First-principles data

r2SCAN+rVV10 with HSE06 band edges run on RbSmSe2(0001) (R-3m)/ZrS2(0001) (P-3m1) (remark: 4f levels left out) finished: valence band offset of RbSmSe2 with respect to ZrS2 = 1.39 eV, conduction band offset of RbSmSe2 with respect to ZrS2 = 2.23 eV
r2SCAN+rVV10 with HSE06 band edges run on InGaP2(112) (P-4m2) [zincblende (110)]/MgGeAs2(110) (I-42d) (remark: not checked against measurements) finished: valence band offset of InGaP2 with respect to MgGeAs2 = -0.04 eV, conduction band offset of InGaP2 with respect to MgGeAs2 = 0.23 eV